| Formula | Symmetry | Method | Remark | Result |
|---|---|---|---|---|
| Ti2IrCo2NiAl2 | P-4m2 | N12 | - | volume of the unit cell (Z = 1) 100.8 Å³ |
| Y-Ru-Co compound Y4RuCo | I422 | GGA-PBEsol | - | unit cell volume (12 atoms) 274.9 Å³ |
| lithium yttrium scandium telluride (Li2YScTe4) | Imma | GGA-PBEsol | - | volume of the conventional unit cell 837.5 Å³; number of formula units Z 4 |
| CoCu2 | I4/mmm | GGA-PBE | - | unit-cell volume 69.81 Å³; number of atoms in the cell 6 |
| palladium bismuth telluride (Pd8BiTe2) | C2/m | r²SCAN | - | unit cell volume (Z = 2) 387.4 Å³; volume per atom 17.61 Å³ |
| sodium niobium oxide (NaNbO3) | P4mm | GGA-PBEsol | - | unit-cell volume 61.94 Å³; number of atoms in the cell 5 |
| chalcostibite CuSbS2 | Pnma | PET-OMat-S (machine-learned potential) | - | unit cell volume (16 atoms) 339.5 Å³ |
| scandium ruthenium nitride (ScRuN) | P4_2/mmc | r²SCAN | - | unit cell volume 82.44 Å³; number of atoms in the cell 6 |
| Ta-Mo-Co compound TaMoCo6 | P4/mmm | SevenNet-0 (machine-learned potential) | - | unit cell volume (Z = 1) 95.08 Å³ |
| Sc-Co-Al compound Sc2Co3Al | R-3m | HSE | doubtful: it relaxed to a cell whose proportions differ from the given one's by over 8% | conventional cell volume (hexagonal axes, 18 atoms) 249.8 Å³; volume per atom 13.88 Å³ |
| Mn6Mo2W | Fmmm | SevenNet-l3i5 (machine-learned potential) | - | conventional cell volume (36 atoms) 461.9 Å³ |
| thorium germanide (Th5Ge3) | P6_3/mcm | r2SCAN+rVV10 | - | volume of the conventional unit cell (16 atoms) 439.2 Å³ |
| BiSb3O2S4 | Cm | MACE-MPA-0 (machine-learned potential) | - | cell volume 457.1 Å³; number of atoms in the cell 20 |
| hafnium zirconium niobium oxide (HfZr2Nb2O10) | R-3m | GGA-PBE | - | conventional cell volume (hexagonal axes, Z = 3) 487.0 Å³ |
| MoGeSi | P4/nmm | rev-vdW-DF2 | - | unit-cell volume 86.22 Å³; number of formula units Z 2 |
| Th-Cd compound ThCd2 | P6/mmm | r2SCAN+D3(BJ)-ATM | - | volume of the unit cell 75.17 Å³; number of atoms in the cell 3 |
| manganese aluminum silicide (MnAl2Si) | P4_2/mnm | r²SCAN | - | unit cell volume (Z = 4) 241.9 Å³; volume per atom 15.12 Å³ |
| cesium lithium mercury sulfide (CsLiHgS2) | I-4m2 | r2SCAN+rVV10 | - | conventional cell volume (Z = 2) 252.6 Å³ |
| chalcopyrite CuAlS2 | I-42d | GGA-PBE | - | cell volume 300.5 Å³; number of formula units Z 4 |
| In2Al2PAs3 | P-4m2 | r²SCAN | - | cell volume V (8 atoms) 199.1 Å³ |
| Ba-Ru-Pt-Ga compound Ba2RuPtGa6 | R-3m | r²SCAN | - | unit cell volume (hexagonal axes, 30 atoms) 669.0 Å³ |
| lanthanum scandium indium oxide (La2ScInO6) | P2_1/c | GGA-PBE | - | conventional cell volume 282.0 Å³; number of formula units Z 2 |
| Mg3Zn5Mo8O31(O2) | Pm | r²SCAN | - | unit cell volume 644.8 Å³; number of formula units Z 1; volume per atom 13.16 Å³ |
| magnesium tungsten oxide (MgWO4) | C2/c | HSE06+D3 | - | volume of the unit cell 292.0 Å³; number of atoms in the cell 24 |